Li2Ti4O9 in P-3c1 was studied in r²SCAN+rVV10, where its κ_lat along the a axis at 300 K from the phonon Boltzmann equation in r2SCAN equals 4.35 W/m·K, its lattice thermal conductivity along the b axis at 300 K (BTE, r2SCAN) equals 4.35 W/m·K, its c-axis lattice thermal conductivity at 300 K from the Boltzmann transport equation with r2SCAN equals 4.80 W/m·K, its r2SCAN BTE mean free path Λ50 at 50% thermal conductivity accumulation at 300 K equals 25.7 nm, its isotopically pure average lattice thermal conductivity at 300 K (r2SCAN, BTE) equals 4.54 W/m·K and its fractional four-phonon contribution to the inverse lifetime of heat-carrying phonons at 300 K from Boltzmann transport theory at the r2SCAN level equals 7.2 %.
K2(H6TeO6)(SeO4) in No. 15 was studied in r2SCAN, where its phonon free energy Fph(50 K) equals 140 meV per atom, its phonon free energy Fph(100 K) equals 137 meV per atom, its phonon free energy Fph(200 K) equals 127 meV per atom, its phonon free energy Fph(298 K) equals 112 meV per atom, its phonon free energy Fph(600 K) equals 35 meV per atom and its phonon free energy Fph(1000 K) equals -113 meV per atom.
Ti2Au3Zn3 in No. 160 was studied in r2SCAN, where its bulk modulus B equals 142 GPa.
Within r²SCAN+rVV10 with HSE06 band edges, a fluorine dopant on a tellurium site in BiSiTe3 in No. 162 (remark: further charges may be stable) is found to have an unpaired electron count at charge +1 of 0.00 and an unpaired electron count at charge 0 of 1.
Within r2SCAN, Rb2Hf3OF12 in No. 166 (T/K = 300) is found to have a phonon thermal conductivity along the a axis of 1.5 W/m·K, a lattice thermal conductivity along the b axis of 1.5 W/m·K and a lattice thermal conductivity along the c axis of 0.65 W/m·K.
La3Ni2Rh2As4 in No. 164 was studied in r2SCAN, where its CIELAB lightness equals 72, its a* equals 0.00, its CIELAB b* equals 4 and its metric chroma C*ab equals 4.
Rb2Mg3S4 in Ibam was studied in r2SCAN, where its r2SCAN-calculated gap in the absence of spin-orbit effects equals 3.91 eV.
Within r²SCAN+rVV10 with HSE06 band edges, InOBr on HfSe2 is found to have a conduction band lineup (InOBr measured from HfSe2) of 0.460 eV.
Within r²SCAN with spin–orbit coupling, CB electrons in KSb2 in No. 12 (remark: The undoped crystal's own electrons and holes change the coefficient by 10 μV/K or more up to 10¹⁸ per cm³ at 600 K and up to 10¹⁹ at 900 K, and the second set's often at heavier doping and lower temperature too. Those values hang on the gap, and on giving electrons and holes the same relaxation time. r2SCAN usually makes a gap too narrow. HSE06 gives these bands a gap of 0.64 eV) is found to have a thermopower at 900 K for a doping level of 1e+18 cm⁻³ of -154 μV/K, a thermopower at 900 K for a doping level of 1e+19 cm⁻³ of -250 μV/K, a thermopower at 900 K for a doping level of 1e+20 cm⁻³ of -196 μV/K and a thermopower at 900 K for a doping level of 1e+21 cm⁻³ of -89 μV/K.
FeGeAsO in No. 129 was studied in r²SCAN with spin–orbit coupling, where its μ_orb of Fe (spins ∥ [110]) equals 0.060 μB.
TaRhAu2 in No. 51 was studied in r2SCAN, where its mean Bader basin volume V_Bader of Ta equals 13.1 Å3, its mean Bader basin volume V_Bader of Rh equals 17.1 Å3 and its mean Bader basin volume V_Bader of Au equals 18.4 Å3.
Within r²SCAN+U+rVV10, Bi2Cu3O6 in No. 166 is found to have a density of 7.15 g cm⁻³ and an energy relative to competing phases of 137 meV per atom.
SnTe3 in No. 63 was studied in r²SCAN+rVV10, where its optical dielectric constant (real part, 633 nm) equals -12 and its Im(ε) at 633 nm equals 23.
Within TM, B8P6SbAs in No. 38 (uniaxial [001] strain of -3.6%) is found to have an electron effective mass of 0.29 m_e.
CuAl2Se4 in P-42m was studied in r2SCAN, where its Cu-3d N(EF) per eV per Cu atom equals 1.00, its Al-3p N(EF) per eV per Al atom equals 0.044 and its Se-4p N(EF) per eV per Se atom equals 0.75.
Within HSE06 with spin–orbit coupling, the ZnSSe (Se fraction 0.125)/AlGaP (Al fraction 0.75) heterojunction on AlP(110) is found to have a valence band lineup (ZnS0.875Se0.125 measured from Al0.75Ga0.25P) of -0.657 eV, a calculated Eg(ZnS0.875Se0.125) of 3.059 eV and a calculated Eg(Al0.75Ga0.25P) of 2.241 eV.
rhombohedral Bi2Se3(0001) covered by fcc Pd(111) was studied in r²SCAN+rVV10 with HSE06 band edges (remark: this method failed a lab check: a barrier's change between two metals on one substrate), where its Schottky barrier to the valence band equals 0.821 eV.
Y3MnO7 in C2221 was studied in r²SCAN+U, where its bandgap pressure coefficient αP equals -2.8 meV/GPa, its calculated band-gap deformation potential dE_g/d ln V equals 0.43 eV, its calculated aV (lowest direct gap) equals 1.01 eV, its fractional change in magnetic moment per fractional change in volume equals 0.28 and its bulk modulus (K) equals 155 GPa.
Within HSE06 with spin–orbit coupling, beta-SnSe in No. 63 is found to have an undoped Seebeck coefficient at 300 K of 169 μV/K, an undoped Seebeck coefficient at 600 K of 79 μV/K and an undoped Seebeck coefficient at 900 K of 36 μV/K.
Within SCAN, Ag2TiCrS4 in No. 10 (in the unit cell of Na2TiCrS4) is found to have a net spin moment of 0.5 μB per atom.
Y3Ni7Si2 in R-3m was studied in r2SCAN, where its 450 nm reflectance equals 46 %, its 550 nm reflectance equals 55 %, its 633 nm reflectance equals 61 % and its 650 nm reflectance equals 60 %.
Li3AlMo2O6(AsO4)2 in No. 2 was studied in r2SCAN, where its phonon free energy Fph(50 K) equals 77 meV per atom, its phonon free energy Fph(100 K) equals 76 meV per atom, its phonon free energy Fph(200 K) equals 68 meV per atom, its phonon free energy Fph(298 K) equals 54 meV per atom, its phonon free energy Fph(600 K) equals -24 meV per atom and its phonon free energy Fph(1000 K) equals -182 meV per atom.
Within r²SCAN+rVV10, KSbSeS in No. 2 is found to have a bulk/shear modulus ratio of 2.28, a longitudinal speed of sound of 2.92 km s⁻¹, a transverse elastic wave velocity vt of 1.54 km s⁻¹, a mean acoustic wave velocity of 1.72 km s⁻¹, a θ_Debye of 164 K and a theoretical minimum κL of 0.34 W/m·K.
fcc Cu(110) on CaFe2O4-type SrY2O4(101), coincidence cell 3 was studied in r²SCAN+rVV10, where its shortest distance across the interface equals 1.93 Å and its interfacial dipole shift equals 1.75 eV.
NaIn2TiI6 in No. 1 was studied in r²SCAN+U+rVV10, where its energy above the hull (EAH) equals 65 meV per atom, its density equals 4.63 g cm⁻³ and its formation energy with SOC equals -0.802 eV per atom.
Within r²SCAN+rVV10, RbIn4As3S2 in P-4m2 (elements: metals) is found to have a minimum site-exchange energy of two unlike atoms of 2.98 eV.
Within r²SCAN+U+rVV10, Na2PbMnCl6 in R3 is found to have a basal-plane hole effective mass of 3.5 m_e and a mh* (∥ c) of 2.8 m_e.
C25H32N2O7 in P1 was studied in r²SCAN+rVV10, where its atomic volume equals 9 Å³ per atom.
Within r2SCAN, TiAs2O7 in P21/c (at 600 K) is found to have an intragranular κ_lat along the a axis (grain size 100 nm) of 1.9 W/m·K, a single-grain lattice thermal conductivity κl (b axis, 100 nm grain) of 1.5 W/m·K and a lattice thermal conductivity along the c axis within a single 100 nm grain of 1.5 W/m·K.
Within r²SCAN+rVV10, Pb2PdCl6 in No. 14 is found to have a stiffness coefficient c46 of 3.2 GPa.
Within r2SCAN, Ta3Nb4In in No. 123 is found to have a spectral extent of optical hyperbolicity of 0.00 eV and a mean imaginary part of the interband dielectric function from 800 to 2500 nm of 49.
TaNbVW in F-43m was studied in r2SCAN, where its electron-phonon coupling parameter equals 0.781 and its electron mean free path at 300 K equals 3.903 nm.